First-principles data

Fe13Si3 (Pm-3m, no. 221) by DFT (r2SCAN) → CIELAB lightness L* 80, CIE 1976 a* coordinate 0.00
Sn3PtRu2Mg3 (P-62m, no. 189) by DFT (r2SCAN) → shear modulus G 51.6 GPa, E-modulus 135 GPa, Poisson ratio (ν) 0.31, ρ 8.60 g/cm³, modulus of hydrostatic compression 115 GPa, AU 0.22
PbLiKF6 (P-31c, no. 163) by DFT (r2SCAN) → volume per atom 16 Å³/atom
ScMgIr (I4mm) by DFT (r2SCAN) → Sc 3d PDOS per atom integrated over occupied states 2.0, occupied Sc 3d band center relative to the Fermi level -2.33 eV, Ir 5d PDOS per atom integrated over occupied states 8.3, occupied Ir 5d band center relative to the Fermi level -2.99 eV
Ir3Hf2Mg (P4/mmm, no. 123) by DFT (r2SCAN) → absorptive part of the interband relative permittivity at 0.5 eV 40, absorptive part of the interband relative permittivity at 0.75 eV 38, absorptive part of the interband relative permittivity at 1 eV 27, absorptive part of the interband relative permittivity at 1.25 eV 20, absorptive part of the interband relative permittivity at 1.5 eV 18, absorptive part of the interband relative permittivity at 2 eV 21
Pd2NiAu (R-3m), (11-20) surface, 4.1 Å film by r²SCAN+rVV10 → vacuum work function 4.8 eV
Pb2TlCs2F7 (C2/m, no. 12) by DFT (r2SCAN) → principal EFG component Vzz at the Pb site -7.07 ×10²¹ V/m², ηQ(Pb) 0.52
Mg8RuCu2 (Immm) by DFT (r2SCAN) → Drude plasma energy ħΩ_p 4.41 eV, rms band velocity at the Fermi level 6.33 ×10⁵ m/s, ρ0λ product 16.8 ×10⁻¹⁶ Ω m², lowest plasma frequency ωp 2.98 eV, maximum plasma energy ħω_p 5.26 eV, product of resistivity and electron mean free path along the most favourable axis 11.7 ×10⁻¹⁶ Ω m²